Computed values

| formula | space group | method | result |
|---|---|---|---|
| Ca2IrSn2 | C2/m | r²SCAN | nearest neighbours (Ir–Sn) 2.64 Å; nearest neighbours (Ca–Ir) 3.12 Å |
| Pd₃BaP₂ | C2/m, monoclinic | r²SCAN | nearest neighbours (P–P) 2.25 Å; nearest neighbours (Pd–P) 2.38 Å; nearest neighbours (Ba–Pd) 3.26 Å |
| K2VI4Br2 | C2/m | r²SCAN+U+rVV10 | nearest neighbours (V–Br) 2.40 Å; nearest neighbours (V–I) 2.77 Å; nearest neighbours (K–Br) 3.51 Å |
| Mg6PtGa2 | P-62m | r²SCAN | nearest neighbours (Mg–Pt) 2.65 Å; nearest neighbours (Mg–Ga) 2.87 Å |
| Ag₂KRbBr₄ | I222, orthorhombic | r²SCAN+rVV10 | nearest neighbours (Ag–Br) 2.52 Å; nearest neighbours (K–Br) 3.26 Å; nearest neighbours (Rb–Br) 3.39 Å |
| Ca3Rh8In | R3m | r²SCAN | nearest neighbours (Rh–Rh) 2.60 Å; nearest neighbours (Ca–Rh) 3.04 Å; nearest neighbours (Rh–In) 3.04 Å |
| Sc5Pd4Si6 | Immm | r²SCAN | nearest neighbours (Si–Si) 2.34 Å; nearest neighbours (Pd–Si) 2.43 Å; nearest neighbours (Sc–Si) 2.71 Å |
| Ag3BS3 | C2/c | r²SCAN | nearest neighbours (B–S) 1.82 Å; nearest neighbours (Ag–S) 2.48 Å |
| RuCs₂Te₃O₁₂ | R3̄m, rhombohedral | r²SCAN | nearest neighbours (Te–O) 1.90 Å; nearest neighbours (Ru–O) 1.98 Å; nearest neighbours (Cs–O) 3.07 Å |
| NiCuLa₄O₈ | C2/m, monoclinic | r²SCAN+U | nearest neighbours (Cu–O) 1.88 Å; nearest neighbours (Ni–O) 1.92 Å; nearest neighbours (La–O) 2.28 Å |
| SrNiSi2 | Cmcm | r²SCAN | nearest neighbours (Ni–Si) 2.32 Å; nearest neighbours (Sr–Si) 3.14 Å |
| MnPd7 | Fm-3m | r²SCAN | nearest neighbours (Mn–Pd) 2.76 Å; nearest neighbours (Pd–Pd) 2.76 Å |
| GdHBrF | R3̄m, rhombohedral | r²SCAN+rVV10 | nearest neighbours (Gd–H) 2.22 Å; nearest neighbours (Gd–F) 2.37 Å; nearest neighbours (Gd–Br) 2.96 Å |
| Y4PtAl3 | Pmm2 | r²SCAN | nearest neighbours (Al–Al) 2.69 Å; nearest neighbours (Pt–Al) 2.71 Å; nearest neighbours (Y–Al) 3.02 Å; nearest neighbours (Y–Pt) 3.02 Å |
| NbRh2 | Cmmm | r²SCAN | nearest neighbours (Nb–Rh) 2.66 Å |
| Mn₂CaF₁₀ | C2, monoclinic | r²SCAN+U | nearest neighbours (Mn–F) 1.73 Å; nearest neighbours (Ca–F) 2.23 Å |
| Pd₆La₂B | P3̄m1, trigonal | r²SCAN | nearest neighbours (Pd–B) 2.17 Å; nearest neighbours (La–Pd) 2.94 Å |
| Ga₃NiY₂ | Cm, monoclinic | r²SCAN | nearest neighbours (Ni–Ga) 2.45 Å; nearest neighbours (Ga–Ga) 2.59 Å; nearest neighbours (Y–Ga) 2.96 Å |
| Sr3Zn2Ge4 | C2/m | r²SCAN | nearest neighbours (Zn–Ge) 2.43 Å; nearest neighbours (Sr–Ge) 3.26 Å |
| K₂NaCoC₆N₆ | P2₁/c, monoclinic | r²SCAN | nearest neighbours (C–N) 1.16 Å; nearest neighbours (Co–C) 1.87 Å; nearest neighbours (Na–N) 2.48 Å; nearest neighbours (K–N) 2.85 Å |
| C₃H₉ClN₂O₂ | P2₁, monoclinic | r²SCAN+rVV10 | nearest neighbours (H–O) 0.98 Å; nearest neighbours (H–N) 1.01 Å; nearest neighbours (C–H) 1.09 Å; nearest neighbours (C–O) 1.24 Å; nearest neighbours (H–Cl) 2.11 Å |
| C₁₂H₁₅ClN₂O₅ | P1̄, triclinic | r²SCAN+rVV10 | nearest neighbours (C–Cl) 1.73 Å |
| Sn₂Au₁₅Ba₂ | R3̄m, rhombohedral | r²SCAN | nearest neighbours (Sn–Sn) 2.79 Å; nearest neighbours (Au–Au) 2.83 Å; nearest neighbours (Ba–Au) 3.39 Å |
| CuRbCsAs | P2₁/m, monoclinic | r²SCAN+rVV10 | nearest neighbours (Cu–As) 2.31 Å; nearest neighbours (Rb–As) 3.51 Å; nearest neighbours (Cs–Cu) 3.57 Å |